Calculations on NbCo2Zn [Fm-3m] with r²SCAN yield a unit cell volume of 207.8 Å³ and a number of atoms in the cell of 16. Calculations on HgCd3Se3S [Amm2] with HSE06 yield a unit cell volume of 452.3 Å³, a number of formula units Z of 2 and a volume per atom of 28.27 Å³. With HSEsol, we obtain for marcasite-type RuSb2 a unit cell volume of 123.3 Å³ and a number of formula units Z of 2. With r²SCAN, we obtain for cubic double perovskite MoFeBa2O6 a unit cell volume (40 atoms) of 524.6 Å³. Calculations on Al8Mg9Ca3Si12O48 [C2] with r²SCAN yield a unit cell volume (160 atoms) of 1544 Å³. With r²SCAN, we obtain for ZnHoSiH [P4/nmm] a unit cell volume (8 atoms) of 115.2 Å³ and a volume per atom of 14.40 Å³. With PET-MAD-S 1.6 (machine-learned potential), we obtain for Mo3Nb2Ti [Cmm2] a unit cell volume (12 atoms) of 200.3 Å³. With r²SCAN, we obtain for TiHfSb [I4/mmm] a unit cell volume of 241.3 Å³ and a number of atoms in the cell of 12. Calculations on TiZrBa2O6 [P4/mmm] with r²SCAN yield a unit cell volume of 138.1 Å³ and a number of formula units Z of 1. Calculations on Al4GaInN2As4 [Cm] with PBEsol (remark: doubtful: it relaxed to a cell whose proportions differ from the given one's by over 8%) yield a unit cell volume of 463.8 Å³, a number of formula units Z of 2 and a volume per atom of 19.33 Å³. With PBEsol, we obtain for Zn3CdS2Se2 [Pmm2] a unit cell volume of 176.3 Å³ and a number of formula units Z of 1. With PBEsol+D3(BJ), we obtain for AuCsTe [Cmcm] a unit cell volume (Z = 4) of 443.5 Å³. Calculations on Zr4TiVN6 [P3m1] with SevenNet-0 (machine-learned potential) yield a unit cell volume of 136.1 Å³ and a number of formula units Z of 1. With PBE, we obtain for BaCs2Cl4 [I-42d] a unit cell volume of 1007 Å³ and a number of atoms in the cell of 28. With PET-OMAD-S (machine-learned potential), we obtain for monoclinic CaC2-III a unit cell volume of 188.3 Å³, a number of formula units Z of 4 and a volume per atom of 15.69 Å³. With r²SCAN, we obtain for Al2InZn2 [I4/mmm] a unit cell volume (10 atoms) of 183.1 Å³. Calculations on BiCaO2I [I4mm] with PBEsol yield a unit cell volume of 208.5 Å³ and a number of atoms in the cell of 10. With r2SCAN+rVV10, we obtain for Hg8Zn3RuTe12 [P1] a unit cell volume of 772.3 Å³, a number of formula units Z of 1 and a volume per atom of 32.18 Å³. Calculations on Cd3ZnSe8 [R-3] with MACE-MPA-0 (machine-learned potential) yield a unit cell volume (hexagonal axes) of 891.5 Å³ and a number of formula units Z of 3. Calculations on NHS2O4F2 [P21] with r2SCAN+D4 yield a unit cell volume of 258.2 Å³ and a number of formula units Z of 2. With MEAM (force field), we obtain for Mn2CoFe3 [Cmmm] a unit cell volume (Z = 2) of 141.6 Å³. With r²SCAN, we obtain for ScYSe2 [R-3m] a unit cell volume (hexagonal axes) of 265.4 Å³ and a number of atoms in the cell of 12. With r²SCAN, we obtain for NbCuS3 [Cmcm] a unit cell volume of 331.4 Å³ and a number of atoms in the cell of 20. Calculations on ZnCd5O6 [C2/m] with r²SCAN yield a unit cell volume (24 atoms) of 299.8 Å³. Calculations on SnCuNaS3 [Cmcm] with r2SCAN+rVV10 yield a unit cell volume (Z = 4) of 471.6 Å³ and a volume per atom of 19.65 Å³. With LDA, we obtain for VTaCdO6 [P-1] a unit cell volume (Z = 2) of 219.3 Å³. Calculations on Ru2FrP2 [Amm2] with r²SCAN yield a unit cell volume of 249.5 Å³ and a number of atoms in the cell of 10. Calculations on Ge4S3Se5 [C2] with PBE yield a unit cell volume of 670.1 Å³, a number of formula units Z of 2 and a volume per atom of 27.92 Å³. Calculations on YI3 [R-3] with r2SCAN+rVV10 yield a unit cell volume (hexagonal axes, 24 atoms) of 1012 Å³. Calculations on PbCaTe2 [P4/mmm] with r²SCAN yield a unit cell volume (4 atoms) of 135.4 Å³ and a volume per atom of 33.84 Å³. With r2SCAN+SOC, we obtain for Mo3Ti [Immm] a unit cell volume (Z = 2) of 125.0 Å³. With PBE, we obtain for SnRu2TeS2 [P21] a unit cell volume of 228.1 Å³ and a number of atoms in the cell of 12.